DFT results

Ca2LaTaN4 (#31), holes in the valence band by r²SCAN + spin-orbit coupling -> absolute Seebeck coefficient S(T = 600 K) at doping level N = 1e+18 cm⁻³ 728 μV/K, absolute Seebeck coefficient S(T = 600 K) at doping level N = 1e+19 cm⁻³ 530 μV/K, absolute Seebeck coefficient S(T = 600 K) at doping level N = 1e+20 cm⁻³ 333 μV/K, absolute Seebeck coefficient S(T = 600 K) at doping level N = 1e+21 cm⁻³ 154 μV/K
yttrium nitrate (#14), holes in the valence band by HSE06 + spin-orbit coupling (remark: The holes are so heavy that they may hop rather than move in bands, which the calculation assumes) -> absolute Seebeck coefficient S(T = 600 K) at doping level N = 1e+18 cm⁻³ 801 μV/K, absolute Seebeck coefficient S(T = 600 K) at doping level N = 1e+19 cm⁻³ 603 μV/K, absolute Seebeck coefficient S(T = 600 K) at doping level N = 1e+20 cm⁻³ 404 μV/K, absolute Seebeck coefficient S(T = 600 K) at doping level N = 1e+21 cm⁻³ 203 μV/K
InGa2N3 (#36), holes in the valence band by r²SCAN + spin-orbit coupling -> absolute Seebeck coefficient S(T = 600 K) at doping level N = 1e+18 cm⁻³ 712 μV/K, absolute Seebeck coefficient S(T = 600 K) at doping level N = 1e+19 cm⁻³ 514 μV/K, absolute Seebeck coefficient S(T = 600 K) at doping level N = 1e+20 cm⁻³ 318 μV/K, absolute Seebeck coefficient S(T = 600 K) at doping level N = 1e+21 cm⁻³ 140 μV/K
CaIr2P2 (P3221), holes by r²SCAN + spin-orbit coupling (remark: The undoped crystal's own electrons and holes change the coefficient by 10 μV/K or more up to 10¹⁸ per cm³ at 300 K, up to 10²⁰ at 600 K and up to 10²⁰ at 900 K, and the second set's often at heavier doping and lower temperature too. Those values, of which some even have their sign reversed, hang on the gap, and on giving electrons and holes the same relaxation time. r2SCAN usually makes a gap too narrow. HSE06 gives these bands a gap of 0.57 eV) -> absolute Seebeck coefficient S(T = 600 K) at doping level N = 1e+18 cm⁻³ -36 μV/K, absolute Seebeck coefficient S(T = 600 K) at doping level N = 1e+19 cm⁻³ 119 μV/K, absolute Seebeck coefficient S(T = 600 K) at doping level N = 1e+20 cm⁻³ 292 μV/K, absolute Seebeck coefficient S(T = 600 K) at doping level N = 1e+21 cm⁻³ 128 μV/K